| Compound | Space group | Functional | Remark | Result |
|---|---|---|---|---|
| Sr$_{6}$SnO$_{8}$ | Fm$\bar{3}$m | hybrid DFT (HSE06) | - | total spin moment per formula unit 0.00 μB |
| Li$_{7}$BiTe$_{2}$ | I4/mmm | r2SCANh | - | total magnetic moment 0.00 μB/formula unit |
| neodymium monosulfide | Fm$\bar{3}$m | DFT (r2SCAN) | other calculations of this phase find no net moment | total spin moment 3.55 μB/formula unit |
| Cr$_{2}$As | P4/nmm | DFT (r2SCAN) | doubtful | magnetic moment per formula unit 0.00 μB |
| Sc$_{3}$Mn$_{2}$IrGe$_{3}$ | Amm2 | vdW-DF-cx | other calculations of this phase find no net moment | magnetic moment 5.71 μB/formula unit |
| Li$_{2}$Cu$_{2}$O$_{3}$ | Immm | hybrid DFT (HSE06) | - | total magnetic moment 0.00 μB/formula unit |
| Ti2AsF | R-3m | r2SCAN+rVV10 | the magnetic order is undecided | total spin moment per formula unit 0.00 μB |
| B2 Fe2 Ni1 Pt1 | Fmm2 | revPBE | another spin order may be lower | magnetic moment 4.56 μB/formula unit |
| KTlCuBr$_{4}$ | P$\bar{1}$ | r2SCAN+U+rVV10 | - | total spin moment 0.00 μB/formula unit |
| NaMnWBr$_{6}$ | P312 | r2SCAN+U | - | magnetic moment 0.00 μB/formula unit |
| Al7 Bi1 O44 Te16 | P1 | r2SCANh | - | magnetic moment per formula unit 0.00 μB |
| NbNCl$_{2}$ | P2$_{1}$/m | r2SCAN+rVV10 | - | total magnetic moment 0.00 μB/formula unit |
| Sb$_{2}$Si$_{3}$O$_{9}$ | P6$_{3}$/m | r2SCAN+D4 | - | net moment per formula unit 0.00 μB |
| Li$_{3}$Mn$_{2}$Sb$_{3}$O$_{12}$ | P1 | r2SCAN+U | the magnetic order is undecided | net moment per formula unit 2.0 μB |
| InCrCl$_{3}$ | Cc | r2SCAN+U+rVV10 | - | total spin moment 0.00 μB per formula unit |
| Cu$_{27}$Se$_{16}$ | Pm | DFT (r2SCAN) | - | total magnetic moment 0.00 μB per formula unit |
| AlSbOF$_{6}$ | C2/m | DFT (r2SCAN) | - | magnetic moment 0.00 μB/formula unit |
| LuScTi$_{4}$Co$_{6}$ | I4/mmm | rMS-RPBEl | another spin order may be lower | total spin moment 4.32 μB/formula unit |
| Cs$_{2}$V$_{3}$O$_{8}$ | P4bm | r2SCAN+U | - | magnetic moment 1.00 μB per formula unit |
| Ca$_{10}$As$_{2}$S$_{7}$ | P2$_{1}$/c | r2SCANh | - | total moment μ$_{tot}$ 0.00 μB per formula unit |
| SrCrF$_{6}$ | P312 | hybrid DFT (HSE06) | another spin order may be lower | magnetic moment per formula unit 2.0 μB |
| RbLaV$_{2}$O$_{7}$ | Amm2 | DFT (r2SCAN) | - | total magnetic moment per formula unit 0.00 μB |
| MnFeGa$_{2}$ | I4/mmm | DFT (r2SCAN) | - | total magnetic moment 0.00 μB per formula unit |
| aluminum phosphate | Fmmm | DFT (r2SCAN) | - | net moment per formula unit 0.00 μB |
| Hf$_{5}$TiC$_{6}$ | C2/m | DFT (r2SCAN) | - | total magnetization per formula unit 0.00 μ_B |
| Nb$_{2}$V$_{4}$CrMnSiB$_{4}$ | P4/mcc | DFT (r2SCAN) | - | total moment μ$_{tot}$ 0.00 μB per formula unit |
| La5Al2Te2 | Cmce | r2SCAN+rVV10 | - | net magnetic moment 2.62 μB/formula unit |
| Tm$_{2}$Cr$_{2}$C$_{3}$ | C2/m | DFT (r2SCAN) | 4f moments left out | total spin moment 0.00 μB/formula unit |
| VOCl | P2/c | hybrid DFT (HSE06) | - | total spin moment 0.00 μB/formula unit |
| ZnGaIr$_{4}$Te$_{4}$ | P$\bar{3}$m1 | DFT (r2SCAN) | - | magnetic moment 0.00 μB/formula unit |
| Nb$_{2}$WVO$_{8}$ | Cmm2 | HSE03 | not the ground state | magnetic moment per formula unit 2.92 μB |
| AcBiO$_{4}$ | Cmc2$_{1}$ | hybrid DFT (HSE06) | - | total magnetic moment 0.00 μB per formula unit |